DFT results

La6Ge3S14 (P3), electrons | r2SCAN + SOC | highest power factor over relaxation time (300 K): 6.5 ×10¹⁰ W/(m K² s) | highest power factor over relaxation time (600 K): 13 ×10¹⁰ W/(m K² s) | highest power factor over relaxation time (900 K): 16 ×10¹⁰ W/(m K² s)
tetragonal Bi3Sr5F (#140), T/K = 300 | r2SCAN+rVV10 | frequency below which heat is carried in 100 nm grains (50%): 36 cm-1 | frequency below which heat is carried in 100 nm grains (90%): 111 cm-1